Calculated properties

[HSE06 with spin–orbit coupling] AgTiO(AsO4) (C2/c), electrons: largest ratio of power factor to scattering time at 300 K = 11 ×10¹⁰ W/(m K² s), largest ratio of power factor to scattering time at 600 K = 27 ×10¹⁰ W/(m K² s), largest ratio of power factor to scattering time at 900 K = 40 ×10¹⁰ W/(m K² s)
[HSE06 with spin–orbit coupling] strontium zinc fluoride Sr₂ZnF₆ (No. 64), holes in the valence band (remark: The holes are so heavy that they may hop rather than move in bands, which the calculation assumes): largest ratio of power factor to scattering time at 300 K = 21 ×10¹⁰ W/(m K² s), largest ratio of power factor to scattering time at 600 K = 25 ×10¹⁰ W/(m K² s), largest ratio of power factor to scattering time at 900 K = 27 ×10¹⁰ W/(m K² s)